Computed values

## SrCuMnSe3 (Cmcm)
PBEsol results
volume of the unit cell: 494.0 Å³
number of formula units Z: 4

## In3P2Sb (Cm)
PBEsol results
volume of the unit cell (24 atoms): 678.0 Å³
volume per atom: 28.25 Å³

## ZrSnSSe3 (Cm)
LDA results
volume of the unit cell: 573.8 Å³
number of atoms in the cell: 24

## Nb4CuIn (I422)
SevenNet-0 (machine-learned potential) results
volume of the unit cell (Z = 2): 212.7 Å³

## YScN2 (P-3m1)
PBEsol results
volume of the unit cell (Z = 3): 152.7 Å³

## RhIn2 (Pnma)
HSE06 results
volume of the unit cell (12 atoms): 234.9 Å³

## CoCr(BO3)2 (R-3)
r2SCAN+U results
volume of the unit cell (hexagonal axes, 30 atoms): 248.7 Å³

## orthorhombic iodine
PET-MAD-S 1.6+D3(BJ) (machine-learned potential) results
volume of the unit cell: 323.2 Å³
number of atoms in the cell: 8

## Ba2Sc2Sn2O (I4/mmm)
OFR2 results
volume of the unit cell (14 atoms): 375.9 Å³
volume per atom: 26.85 Å³

## Fe3Ni4Ga (P4/mmm)
SevenNet-0 (machine-learned potential) results
volume of the unit cell: 92.45 Å³
number of formula units Z: 1

## diniobium nitride (R-3m)
SOGGA results
volume of the unit cell (hexagonal axes, 9 atoms): 119.3 Å³

## FeCoNi2 (Imm2)
PBEsol results
volume of the unit cell (Z = 2): 84.44 Å³
volume per atom: 10.56 Å³

## ordered BiGa0.5In0.5Se3 (P-6m2)
MACE-MPA-0 (machine-learned potential) results
volume of the unit cell (10 atoms): 292.8 Å³

## B3 aluminum antimonide
SCAN results
volume of the unit cell (8 atoms): 234.5 Å³
volume per atom: 29.31 Å³

## C4H9PO4Te (Pc)
rVV10 results
volume of the unit cell: 452.2 Å³
number of atoms in the cell: 38

## Y4Cu3AgSe8 (P3m1)
HSE06 results
volume of the unit cell: 385.9 Å³
number of atoms in the cell: 16

## aluminum diboride (P6/mmm)
PBEsol+SOC results
volume of the unit cell: 25.39 Å³
number of formula units Z: 1

## Ba2In2Se5 (Pbca)
PBEsol results
volume of the unit cell: 2166 Å³
number of atoms in the cell: 72
volume per atom: 30.08 Å³

## ScLa2AlO6 (R3)
SevenNet-l3i5 (machine-learned potential) results
volume of the unit cell (hexagonal axes, 30 atoms): 408.5 Å³
volume per atom: 13.62 Å³

## InAlNSb (P3m1)
PBEsol results
volume of the unit cell: 85.20 Å³
number of formula units Z: 1
volume per atom: 21.30 Å³

## Ta8Ru3Mg (P4/mmm)
r²SCAN results
volume of the unit cell (12 atoms): 203.8 Å³

## Ti2Nb3N5 (C2/m)
PBEsol results
volume of the unit cell (Z = 2): 200.7 Å³

## RbHgCrO4 (C2/m)
r2SCAN+rVV10 results
volume of the unit cell (28 atoms): 476.6 Å³

## Sc2SnP (R-3m)
r²SCAN results
volume of the unit cell (hexagonal axes, Z = 3): 260.4 Å³
volume per atom: 21.70 Å³